Calculated properties

compound, theory, remark, result, expt.
ZnTe/GaSb heterojunction grown on GaSb(110), HSE06 + spin-orbit coupling, -, valence-band edge of ZnTe above that of GaSb -0.782 eV; calculated Eg(ZnTe) 1.95 eV; calculated Eg(GaSb) 0.593 eV, "the interface of GaSb with ZnTe: valence band offset 0.34 eV (in size, crystalline ZnTe on GaSb(110), photoemission)"
β-Al0.5In0.25Ga1.25O3/β-Ga1.75In0.25O3 heterojunction grown on β-Ga1.75In0.25O3(010), a dielectric-dependent hybrid + spin-orbit coupling, this method failed a lab check: barrier for holes, valence-band edge of β-Al0.5In0.25Ga1.25O3 above that of β-Ga1.75In0.25O3 0.107 eV, -
YLu0.75In0.25O3/SrTiO3 heterojunction grown on KTaO3(001), a dielectric-dependent hybrid + spin-orbit coupling, -, valence-band edge of YLu0.75In0.25O3 above that of SrTiO3 -0.112 eV; calculated Eg(YIn0.25Lu0.75O3) 5.925 eV; calculated Eg(SrTiO3) 3.371 eV, -